First-principles data

Within DFT-r2SCAN, K3Na2Mn2I9 (R3) is found to have a D_calc of 2.98 g/cm^3, an energy relative to competing phases of 85 meV atom⁻¹ and a cohesive energy per atom of 2.64 eV/atom.